Computed values

r2SCAN run on TiCuAuAl (space group #216) finished: optical reflectivity R at 450 nm = 37 %, optical reflectivity R at 550 nm = 36 %, optical reflectivity R at 633 nm = 42 %, optical reflectivity R at 650 nm = 44 %
r2SCAN with spin–orbit coupling run on AsTeSe3 (space group P21/m), electrons (remark: The undoped crystal's own electrons and holes change the coefficient by 10 μV/K or more up to 10²¹ per cm³ at 300 K, up to 10²¹ at 600 K and up to 10²¹ at 900 K, and the second set's often at heavier doping and lower temperature too. Those values, of which some even have their sign reversed, hang on the overlap, and on giving electrons and holes the same relaxation time. r2SCAN can close a real gap. HSE06 gives these bands no gap) finished: thermopower at 300 K for a doping level of 1e+18 cm⁻³ = 1 μV/K, thermopower at 300 K for a doping level of 1e+19 cm⁻³ = 1 μV/K, thermopower at 300 K for a doping level of 1e+20 cm⁻³ = 2 μV/K, thermopower at 300 K for a doping level of 1e+21 cm⁻³ = -1 μV/K
r2SCAN run on KLi6BiO6 (space group #166) (remark: without LO-TO splitting) finished: top zone-centre optical mode = 595 cm-1
r2SCAN run on BaPt3Ga4 (space group #123) finished: optical reflectivity R at 450 nm = 52 %, optical reflectivity R at 550 nm = 62 %, optical reflectivity R at 633 nm = 62 %, optical reflectivity R at 650 nm = 65 %
r2SCAN+U+rVV10 run on Tutton salt (NH4)2Fe(SO4)2·6H2O finished: S 3p PDOS per atom integrated over occupied states = 1.2, centroid of the occupied S 3p PDOS (E_VBM = 0) = -7.90 eV, O 2p PDOS per atom integrated over occupied states = 5.0, centroid of the occupied O 2p PDOS (E_VBM = 0) = -5.18 eV
r2SCAN run on bixbyite In2O3 (space group #206), V_{O}–C_{O} pair (remark: C_O–v_O(+8) may not be converged; the host may rearrange around C_O–v_O(+8)) finished: metastable E(8+/7+) - E_VBM = -0.11 eV
r2SCAN+rVV10 with HSE06 band edges run on cubic sodium chloride (100)/cubic cobalt aluminate (100) junction finished: VBM of NaCl relative to CoAl2O4 = -1.77 eV, CBM of NaCl relative to CoAl2O4 = -0.17 eV
r2SCAN+rVV10 with HSE06 band edges run on Mg2SnSiAs4 (space group #82), V_{Si}, at the chemical potential limit most favorable to the defect finished: defect formation energy of the +2 charge state for EF at the valence band edge = 1.47 eV, defect formation energy of the +1 charge state for EF at the valence band edge = 1.60 eV, defect formation energy of the 0 charge state for EF at the valence band edge = 1.88 eV, defect formation energy of the -1 charge state for EF at the valence band edge = 3.50 eV, defect formation energy of the -2 charge state for EF at the valence band edge = 4.85 eV, defect formation energy of the -4 charge state for EF at the valence band edge = 8.93 eV
r2SCAN run on Na2Cr2TaSe6 (space group #12) finished: size of the spin moment per chromium atom with spin-orbit interaction included = 3.03 μB, size of the spin moment per tantalum atom with spin-orbit interaction included = 0.52 μB, total spin magnetic moment with spin-orbit coupling = 6.97 μB per formula unit
r2SCAN+rVV10 run on corundum-type Mg4Nb2O9(0001) covered by tetragonal tantalum dioxide (101), coincidence cell 2 finished: closest atomic contact across the interface = 1.96 Å, potential step due to the interface dipole = 1.06 eV
BEEF-vdW run on BaCu2P4 (space group #139) (remark: without LO-TO splitting) finished: top zone-centre optical mode = 452 cm-1
HSE06 run on SrCuSb (space group #194), V_{Sr} finished: E(0/-) - E_VBM = 0.00 eV, E_CBM - E(0/-) = 0.40 eV, E(-/2-) - E_VBM = 0.03 eV, E_CBM - E(-/2-) = 0.37 eV
SOGGA run on Ni4Ga4SiGe (space group #12) finished: calculated E_gap = 0.00 eV
r2SCAN run on Ca2Cu3O5 (space group Immm) finished: Néel point = 168 K, magnetic transition temperature (MFA) = 432 K, ΘCW = -261 K, magnon bandwidth W = 485 meV, maximum magnon propagation speed = 170 km s⁻¹, smallest spin wave velocity = 16 km s⁻¹
PET-OMAD-S (machine-learned potential) run on MgAl2P2 (space group #194), fixed MgIn2P2 cell finished: Hill shear modulus = 25.60 GPa, modulus of elasticity (Hill average) = 62.83 GPa, stiffness matrix element C11 = 87.04 GPa, stiffness matrix element C12 = 25.48 GPa, stiffness matrix element C13 = 7.68 GPa, stiffness matrix element C33 = 90.31 GPa
r2SCAN+rVV10 run on AgHgSI (space group #19) finished: highest lattice vibrational frequency = 362 cm-1, ωLO,max at Γ = 362 cm-1, ⟨ωph⟩ = 118 cm-1, Debye temperature θD from the average phonon frequency = 226 K, width of the largest phonon bandgap = 76 cm-1, ZPE = 22.0 meV atom⁻¹
r2SCAN+rVV10 run on C49 zirconium disilicide (021) covered by cubic titanium carbide (100) finished: work of interfacial separation = 2.21 J m⁻², closest atomic contact across the interface = 1.84 Å, V_CPD = -0.28 eV
r2SCAN run on Sc4CoPd2Ag (space group #166) finished: formation energy per atom = -0.58 eV/atom
r2SCAN+rVV10 run on KSnP (space group #160) finished: energy above the convex hull = 8 meV atom⁻¹, cohesive energy (E_coh) = 3.10 eV/atom, crystal density = 3.59 g cm⁻³, ΔHf (incl. SOC) = -0.456 eV/atom
r2SCAN run on GdPt3 (space group #221) finished: compression modulus = 182 GPa
r2SCAN+rVV10 run on PbAc2Br2 (space group #166) finished: energy above the convex hull = 50 meV atom⁻¹, cohesive energy (E_coh) = 4.34 eV/atom, crystal density = 6.96 g cm⁻³, ΔHf (incl. SOC) = -1.606 eV/atom
optB88-vdW run on Ba2AgAu4Sb3 (space group #115), [110] axis strained uniaxially by +1.5% finished: density of states within about 0.2 eV of the Fermi energy = 0.286 states/eV per atom
r2SCAN+rVV10 run on P4/mmm NbRu(101) on Fm-3m SrS(100) finished: closest atomic contact across the interface = 2.62 Å, potential step due to the interface dipole = 2.52 eV
HSE06 run on NiPtPoO6 (space group #102) finished: calculated Eg (direct) = 0.69 eV
r2SCAN run on Ca2AgAl (space group #123) finished: hyperbolic spectral bandwidth Δ(ħω) = 0.00 eV, average interband dielectric loss factor ε″ over the 800–2500 nm band = 25
HSE06 run on L12 CrPd3 (space group #221), [110]–[001] shear strain: +2.25% (remark: not the ground state) finished: density of states within about 0.2 eV of the Fermi energy = 0.574 states/eV per atom, spin polarization near the Fermi level = 41.69 %, maximum local spin moment = 3.687 μB, strain energy = -24.09 meV atom⁻¹, stress in shear = 2.030 GPa
r2SCAN run on Y3RhGa5 (space group #189) finished: ε″ (interband, 0.5 eV) = 45, ε″ (interband, 0.75 eV) = 27, ε″ (interband, 1 eV) = 30, ε″ (interband, 1.25 eV) = 20, ε″ (interband, 1.5 eV) = 17, ε″ (interband, 2 eV) = 23
r2SCAN with spin–orbit coupling run on CsCrO3Cl (space group Pnma) finished: magnitude of the valence-band spin splitting = 0.00 meV, α (VB spin splitting) = 0.00 eV Å, conduction-band spin splitting Δc = 0.00 meV, spin-splitting coefficient αCB = 0.00 eV Å
r2SCAN run on Y2Rh5Zn2Sb (space group #127) finished: PDOS(EF) of yttrium 4d orbitals per eV per atom of Y = 0.34, PDOS(EF) of rhodium 4d orbitals per eV per atom of Rh = 0.44, PDOS(EF) of zinc 3d orbitals per eV per atom of Zn = 0.015, PDOS(EF) of antimony 5s orbitals per eV per atom of Sb = 0.058, PDOS(EF) of antimony 5p orbitals per eV per atom of Sb = 0.36
G0W0@r2SCAN run on Sr3Si2As4 (space group #15) finished: G0W0 onset of fast impact ionisation for electrons = 5.35 eV, calculated G₀W₀ QP energy gap taken as input to the ionization rates = 1.90 eV, G_0W_0 lifetime τe at E − E_CBM = 15 eV = 0.44 fs
SCAN+rVV10 run on Fe2ZnAl (space group #139) finished: density of states within about 0.4 eV of the Fermi energy = 0.540 states/eV per atom, spin polarization near the Fermi level = -40.28 %, maximum local spin moment = 2.590 μB
PET-OMat-S (machine-learned potential) run on Pt3NiCuAl7 (space group #38), neutral V_{Al} (site 3 of 5), pure-element reservoirs, 24-atom supercell finished: energy of formation = 2.92 eV